DFT results

[PBE] orthorhombic ZnCu (space group Pmma, orthorhombic): unit cell volume = 52.14 Å³, number of atoms in the cell = 4, volume per atom = 13.03 Å³